Calculated properties

[r2SCAN] orthorhombic Zr6AlCrO2 (No. 38), at 8 GPa: unit-cell parameter a = 8.701 Å, lattice constant b = 3.296 Å, unit-cell parameter c = 11.19 Å, ρ = 6.811 g cm⁻³, average nearest-neighbor distance = 2.358 Å, minimum first-shell distance around Zr = 2.246 Å
[r2SCAN+rVV10] Fd-3m Ge(110)/P-4m2 Ga2AsP(112) [zincblende (110)], coincidence cell 2 (remark: not checked against measurements): ΔEv (Ge relative to Ga2AsP) = 0.75 eV
[r2SCANh] orthorhombic iron orthotitanate (No. 74): theoretical min. direct gap = 0.65 eV [observed: Fe2TiO4 (Fd-3m): band gap 2.12 eV]
[r2SCAN] tetragonal Ti4AlBi2 (No. 140): maximum on-site magnetic moment = 0.73 μB, magnetic polarization J = 0.31 T, modulus of the electron spin polarization P(EF) = 18 %, energy gain of the FM state over the most stable alternative spin configuration = 8 meV per magnetic atom
[PBEsol] orthorhombic Ti2TaPd3Ge3 (No. 38): DOS within ~0.2 eV of EF = 0.504 states/eV per atom, polycrystalline shear modulus in the Voigt-Reuss-Hill approximation = 81.21 GPa, E_Hill = 212.1 GPa, isotropic Poisson ratio (VRH) = 0.306, polycrystalline P-wave velocity = 5.441 km/s, S-wave velocity of the polycrystalline material = 2.879 km/s
[r2SCAN+rVV10] monoclinic Ag2In2Te3Se (No. 5): ratio of bulk to shear moduli (K/G) = 3.47, longitudinal speed of sound = 3.30 km/s, transverse acoustic velocity = 1.51 km/s, average sound speed v_avg = 1.70 km/s, Debye temperature (ΘD) = 159 K, glass limit of κ_lat = 0.35 W/m-K
[r2SCAN+rVV10] K2SmP2S7 (C2): effective mass of electrons = 1.40 mₑ
[r2SCAN with HSE06 band edges] film of crystalline WYC2 on HfO2, with 4.5 O/nm² at the interface (remark: a learned potential made the glass; doubtful): barrier height ΦBp = 4.265 eV
[r2SCAN+rVV10] C22H16N2O2 (P-1): ratio of bulk to shear moduli (K/G) = 2.24, longitudinal speed of sound = 4.25 km/s, transverse acoustic velocity = 2.25 km/s, average sound speed v_avg = 2.52 km/s, Debye temperature (ΘD) = 364 K, glass limit of κ_lat = 1.1 W/m-K
[r2SCAN+rVV10] P63/mmc AgAlO2(11-20) on P63mc AlN(10-10): W_sep = 2.45 J/m², shortest nearest-neighbor distance across the interface = 1.83 Å, interface dipole barrier = -0.678 eV
[HSE06+SOC] L-antimony(III) oxyfluoride, holes: Seebeck coefficient S at room temperature and doping concentration 1e+18 cm⁻³ = 533 μV K⁻¹, Seebeck coefficient S at room temperature and doping concentration 1e+19 cm⁻³ = 336 μV K⁻¹, Seebeck coefficient S at room temperature and doping concentration 1e+20 cm⁻³ = 150 μV K⁻¹, Seebeck coefficient S at room temperature and doping concentration 1e+21 cm⁻³ = 37 μV K⁻¹
[HSE06] hexagonal Ta4Nb3 (No. 191), -1.2% equibiaxial strain in (0001): DOS within ~0.2 eV of EF = 0.709 states/eV per atom, mean in-plane normal stress in the tension-positive convention = -3.521 GPa
[HSE06] α-germanium, interstitial H atom adjacent to substitutional Sb (H_i–Sb_Ge): complex binding energy (p-type limit, EF = Ev, isolated defects minus complex) = -0.05 eV, complex binding energy (EF = Ev + Eg/2, isolated defects minus complex) = 0.70 eV, complex binding energy (n-type limit, EF = Ec, isolated defects minus complex) = 0.85 eV, complex binding energy (neutral defects, isolated defects minus complex) = 1.37 eV
[r2SCAN] orthorhombic HfRhPdCu (No. 47): absorption cross section per particle volume (C_abs/V) for a small sphere immersed in water, 400 to 700 nm = 6.8 μm²/μm³, absorption cross section per particle volume (C_abs/V) for a small sphere immersed in water, 700 to 1350 nm = 1.8 μm²/μm³
[PBEsol] rhombohedral La3ScO6 (No. 148): formation energy = -3.50 eV per atom
[r2SCAN+rVV10] I4/mmm Ba2SnO4(001) on F-43m InP(100): W_sep = 0.942 J/m², shortest nearest-neighbor distance across the interface = 2.17 Å, interface dipole barrier = -2.20 eV
[HSE06] (112) tetragonal Zr2Ni2InSb surface (No. 122), InSb termination above 2 Ni, from the bulk band edges: surface electron affinity (EA) = 4.21 eV
[r2SCAN] BaTaCu2As3 (P2221): net magnetization = 0.00 Bohr magnetons per atom
[rVV10] Hf2S3Te (C2/m), sheet, 1 layer (remark: doubtful): VBM depth below vacuum = 5.14 eV
[r2SCAN+SOC] Y4MgSe7 (Cm) (remark: The undoped crystal's own electrons and holes change the coefficient by 10 μV/K or more up to 10¹⁸ per cm³ at 900 K, and the second set's often at heavier doping and lower temperature too. Those values hang on the gap, and on giving electrons and holes the same relaxation time. r2SCAN usually makes a gap too narrow. HSE06 gives these bands a gap of 1.31 eV): σ/τ (undoped, best-conducting axis, 600 K) = 0.00048 ×10¹⁸ per Ω m s, σ/τ (undoped, best-conducting axis, 900 K) = 0.020 ×10¹⁸ per Ω m s, undoped σ/τ along the second-best conducting axis at 600 K = 0.00041 ×10¹⁸ per Ω m s, undoped σ/τ along the second-best conducting axis at 900 K = 0.014 ×10¹⁸ per Ω m s, σ3/τ (undoped, 600 K) = 0.00030 ×10¹⁸ per Ω m s, σ3/τ (undoped, 900 K) = 0.012 ×10¹⁸ per Ω m s
[r2SCAN+rVV10] tetragonal HgCdS2 (No. 122): K0 = 62 GPa
[r2SCAN] orthorhombic Sr2LaCu2GaO7 (No. 46): stiffness coefficient c11 = 190 GPa, stiffness coefficient c12 = 83.9 GPa, stiffness coefficient c13 = 77.3 GPa, stiffness coefficient c22 = 216 GPa, stiffness coefficient c23 = 81.0 GPa, stiffness coefficient c33 = 237 GPa
[r2SCAN] tetragonal AgZn6Al (No. 123): wavelength of the reflectance dip = 440 nm, R_min at the reflectivity dip = 74 %
[r2SCAN] trigonal GaAl3N3As (No. 156): unit-cell parameter a = 3.310 Å, unit-cell parameter c = 11.09 Å